Simulation summary

formula & method & minimum direct energy gap less the fundamental gap with the dielectric-dependent hybrid DD-r²SCANH [eV] \\
\hline
alpha-PbO2-type tin(IV) oxide & DD-r2SCANH with spin-orbit coupling & 0.00 \\